DFT results

TiGeF6 (Fm-3m) by r²SCAN+U => B/G 3.52, compressional wave velocity 5.68 km s⁻¹, shear sound velocity 2.58 km s⁻¹, mean sound velocity vm 2.91 km s⁻¹, Debye temperature 335 K, minimum lattice contribution to the thermal conductivity 0.90 W/m·K
Nb4MoRu3 (Pmmm) by DFT-r2SCAN (remark: metallic, and in good metals electrons carry most of the heat) => B/G 3.11, compressional wave velocity 5.88 km s⁻¹, shear sound velocity 2.79 km s⁻¹, mean sound velocity vm 3.14 km s⁻¹, Debye temperature 371 K, minimum lattice contribution to the thermal conductivity 1.0 W/m·K
Mg6Pd5As (Immm) by DFT-r2SCAN (remark: metallic, and in good metals electrons carry most of the heat) => B/G 2.99, compressional wave velocity 4.62 km s⁻¹, shear sound velocity 2.22 km s⁻¹, mean sound velocity vm 2.50 km s⁻¹, Debye temperature 294 K, minimum lattice contribution to the thermal conductivity 0.79 W/m·K
Sc2NiIr (Fm-3m) by DFT-r2SCAN (remark: metallic, and in good metals electrons carry most of the heat) => B/G 2.76, compressional wave velocity 4.99 km s⁻¹, shear sound velocity 2.46 km s⁻¹, mean sound velocity vm 2.77 km s⁻¹, Debye temperature 326 K, minimum lattice contribution to the thermal conductivity 0.86 W/m·K
Ti5Nb2Mo2 (C2/m) by DFT-r2SCAN (remark: metallic, and in good metals electrons carry most of the heat) => B/G 3.19, compressional wave velocity 5.52 km s⁻¹, shear sound velocity 2.60 km s⁻¹, mean sound velocity vm 2.92 km s⁻¹, Debye temperature 339 K, minimum lattice contribution to the thermal conductivity 0.91 W/m·K
Ca2Pt2InSn3 (Cm) by DFT-r2SCAN (remark: metallic, and in good metals electrons carry most of the heat) => B/G 2.05, compressional wave velocity 3.75 km s⁻¹, shear sound velocity 2.04 km s⁻¹, mean sound velocity vm 2.28 km s⁻¹, Debye temperature 239 K, minimum lattice contribution to the thermal conductivity 0.54 W/m·K
imiterite (Ag2HgS2) (P2_1/c) by DFT-r2SCAN => B/G 4.51, compressional wave velocity 3.19 km s⁻¹, shear sound velocity 1.32 km s⁻¹, mean sound velocity vm 1.49 km s⁻¹, Debye temperature 162 K, minimum lattice contribution to the thermal conductivity 0.43 W/m·K
Sr2CaAlO (P4/mmm) by r²SCAN+rVV10 (remark: metallic, and in good metals electrons carry most of the heat) => B/G 1.49, compressional wave velocity 5.15 km s⁻¹, shear sound velocity 3.06 km s⁻¹, mean sound velocity vm 3.39 km s⁻¹, Debye temperature 342 K, minimum lattice contribution to the thermal conductivity 0.72 W/m·K
β-stannous pyrophosphate (P-1) by DFT-r2SCAN => B/G 1.23, compressional wave velocity 3.02 km s⁻¹, shear sound velocity 1.88 km s⁻¹, mean sound velocity vm 2.08 km s⁻¹, Debye temperature 247 K, minimum lattice contribution to the thermal conductivity 0.60 W/m·K
Y2SiO4(CO3) (P-1) by DFT-r2SCAN => B/G 2.11, compressional wave velocity 7.17 km s⁻¹, shear sound velocity 3.87 km s⁻¹, mean sound velocity vm 4.31 km s⁻¹, Debye temperature 571 K, minimum lattice contribution to the thermal conductivity 1.6 W/m·K
TiV3C2As2 (P3m1) by DFT-r2SCAN (remark: metallic, and in good metals electrons carry most of the heat) => B/G 1.53, compressional wave velocity 7.77 km s⁻¹, shear sound velocity 4.59 km s⁻¹, mean sound velocity vm 5.08 km s⁻¹, Debye temperature 659 K, minimum lattice contribution to the thermal conductivity 1.8 W/m·K
C10H14ClMnN5O5 (P-1) by r²SCAN+rVV10 => B/G 3.02, compressional wave velocity 4.31 km s⁻¹, shear sound velocity 2.06 km s⁻¹, mean sound velocity vm 2.32 km s⁻¹, Debye temperature 326 K, minimum lattice contribution to the thermal conductivity 1.0 W/m·K
Zr2Au (C2/m) by DFT-r2SCAN (remark: metallic, and in good metals electrons carry most of the heat) => B/G 3.15, compressional wave velocity 4.17 km s⁻¹, shear sound velocity 1.97 km s⁻¹, mean sound velocity vm 2.22 km s⁻¹, Debye temperature 239 K, minimum lattice contribution to the thermal conductivity 0.59 W/m·K
Y3In5O12 (Ia-3d) by DFT-r2SCAN => B/G 2.46, compressional wave velocity 5.91 km s⁻¹, shear sound velocity 3.03 km s⁻¹, mean sound velocity vm 3.40 km s⁻¹, Debye temperature 422 K, minimum lattice contribution to the thermal conductivity 1.2 W/m·K
Pd4Ag2Au5 (P-1) by DFT-r2SCAN (remark: metallic, and in good metals electrons carry most of the heat) => B/G 3.79, compressional wave velocity 3.74 km s⁻¹, shear sound velocity 1.65 km s⁻¹, mean sound velocity vm 1.87 km s⁻¹, Debye temperature 219 K, minimum lattice contribution to the thermal conductivity 0.61 W/m·K
Ca4DyO(BO3)3 (Cm) by DFT-r2SCAN => B/G 2.45, compressional wave velocity 6.65 km s⁻¹, shear sound velocity 3.42 km s⁻¹, mean sound velocity vm 3.83 km s⁻¹, Debye temperature 494 K, minimum lattice contribution to the thermal conductivity 1.4 W/m·K
ordered Cd0.2Zn0.8Te0.8Se0.2 (Imm2) by r²SCAN+rVV10 => B/G 2.30, compressional wave velocity 3.82 km s⁻¹, shear sound velocity 2.00 km s⁻¹, mean sound velocity vm 2.24 km s⁻¹, Debye temperature 219 K, minimum lattice contribution to the thermal conductivity 0.47 W/m·K
Y12Rh6Sn (Im-3) by DFT-r2SCAN (remark: metallic, and in good metals electrons carry most of the heat) => B/G 1.91, compressional wave velocity 4.26 km s⁻¹, shear sound velocity 2.36 km s⁻¹, mean sound velocity vm 2.63 km s⁻¹, Debye temperature 266 K, minimum lattice contribution to the thermal conductivity 0.58 W/m·K
ordered CaTe0.5S0.5 (R-3m) by r²SCAN+rVV10 => B/G 1.48, compressional wave velocity 5.12 km s⁻¹, shear sound velocity 3.06 km s⁻¹, mean sound velocity vm 3.38 km s⁻¹, Debye temperature 335 K, minimum lattice contribution to the thermal conductivity 0.69 W/m·K
Ta8Fe (I4/mmm) by DFT-r2SCAN (remark: metallic, and in good metals electrons carry most of the heat) => B/G 3.77, compressional wave velocity 4.04 km s⁻¹, shear sound velocity 1.79 km s⁻¹, mean sound velocity vm 2.02 km s⁻¹, Debye temperature 232 K, minimum lattice contribution to the thermal conductivity 0.63 W/m·K
Ni3Cu2Ga (Cmmm) by DFT-r2SCAN (remark: metallic, and in good metals electrons carry most of the heat) => B/G 2.93, compressional wave velocity 5.48 km s⁻¹, shear sound velocity 2.66 km s⁻¹, mean sound velocity vm 2.98 km s⁻¹, Debye temperature 397 K, minimum lattice contribution to the thermal conductivity 1.2 W/m·K
Cu3Se2F2 (P2_1/c) by DFT-r2SCAN => B/G 3.01, compressional wave velocity 3.47 km s⁻¹, shear sound velocity 1.67 km s⁻¹, mean sound velocity vm 1.87 km s⁻¹, Debye temperature 217 K, minimum lattice contribution to the thermal conductivity 0.57 W/m·K
GeO2 (germanium dioxide) (Ama2) by DFT-r2SCAN => B/G 1.48, compressional wave velocity 4.05 km s⁻¹, shear sound velocity 2.42 km s⁻¹, mean sound velocity vm 2.67 km s⁻¹, Debye temperature 314 K, minimum lattice contribution to the thermal conductivity 0.77 W/m·K; vs experimental value: GeO2 (amorphous): longitudinal speed of sound = 3510 m/s, or 3.51 km/s, Debye temperature = 307 K (from elastic constants, sound velocities); GeO2 (rutile, P42/mnm): transverse speed of sound = 4.902 km/s (293 K, Hill average of single-crystal elastic constants, ultrasonic pulse)
LaCu2O4 (C2/c) by DFT-r2SCAN => B/G 3.05, compressional wave velocity 5.90 km s⁻¹, shear sound velocity 2.82 km s⁻¹, mean sound velocity vm 3.17 km s⁻¹, Debye temperature 412 K, minimum lattice contribution to the thermal conductivity 1.2 W/m·K